* AuPdMg (P63/mmc): r2SCAN ε_2 at 3 eV excluding the intraband (Drude) term 7.7, ε_2 at 5 eV excluding the intraband (Drude) term 4.5
* SnPdCu2 (Pmmn): r2SCAN ε_2 at 3 eV excluding the intraband (Drude) term 13, ε_2 at 5 eV excluding the intraband (Drude) term 7.1
* AlMg2Sc (Pmmm): r2SCAN ε_2 at 3 eV excluding the intraband (Drude) term 12, ε_2 at 5 eV excluding the intraband (Drude) term 7.2
* SrPt2Sn2 (C2/m): r2SCAN ε_2 at 3 eV excluding the intraband (Drude) term 8.0, ε_2 at 5 eV excluding the intraband (Drude) term 6.3
* Pd2RhNb (P4/mmm): r2SCAN ε_2 at 3 eV excluding the intraband (Drude) term 30, ε_2 at 5 eV excluding the intraband (Drude) term 7.0
* In5RhHo (P4/mmm): r2SCAN ε_2 at 3 eV excluding the intraband (Drude) term 13, ε_2 at 5 eV excluding the intraband (Drude) term 6.6
* quaternary Heusler SnNiCoMn: r2SCAN ε_2 at 0.5 eV excluding the intraband (Drude) term 3.5, ε_2 at 0.75 eV excluding the intraband (Drude) term 2.4, ε_2 at 1 eV excluding the intraband (Drude) term 3.4, ε_2 at 1.25 eV excluding the intraband (Drude) term 4.3, ε_2 at 1.5 eV excluding the intraband (Drude) term 7.9, ε_2 at 2 eV excluding the intraband (Drude) term 19
* MgAg3Sn2 (Cmcm): r2SCAN ε_2 at 3 eV excluding the intraband (Drude) term 8.5, ε_2 at 5 eV excluding the intraband (Drude) term 3.2
* LaCF (C2/m): r2SCAN ε_2 at 0.5 eV excluding the intraband (Drude) term 7.1, ε_2 at 0.75 eV excluding the intraband (Drude) term 3.1, ε_2 at 1 eV excluding the intraband (Drude) term 1.6, ε_2 at 1.25 eV excluding the intraband (Drude) term 1.1, ε_2 at 1.5 eV excluding the intraband (Drude) term 1.2, ε_2 at 2 eV excluding the intraband (Drude) term 2.3
* Sn8RhSr2 (P4/mmm): r2SCAN ε_2 at 0.5 eV excluding the intraband (Drude) term 117, ε_2 at 0.75 eV excluding the intraband (Drude) term 103, ε_2 at 1 eV excluding the intraband (Drude) term 80, ε_2 at 1.25 eV excluding the intraband (Drude) term 59, ε_2 at 1.5 eV excluding the intraband (Drude) term 40, ε_2 at 2 eV excluding the intraband (Drude) term 24
* LaSb2P (Pm): r2SCAN+rVV10 ε_2 at 0.5 eV excluding the intraband (Drude) term 60, ε_2 at 0.75 eV excluding the intraband (Drude) term 47, ε_2 at 1 eV excluding the intraband (Drude) term 33, ε_2 at 1.25 eV excluding the intraband (Drude) term 25, ε_2 at 1.5 eV excluding the intraband (Drude) term 24, ε_2 at 2 eV excluding the intraband (Drude) term 18
* MoTaZr2 (P4mm): r2SCAN ε_2 at 3 eV excluding the intraband (Drude) term 18, ε_2 at 5 eV excluding the intraband (Drude) term 14